[r2SCAN+rVV10] Ba4AgAl (P4/mmm, no. 123): average partial charge on barium by Bader partitioning = 0.77 e, average partial charge on silver by Bader partitioning = -1.54 e, average partial charge on aluminum by Bader partitioning = -1.54 e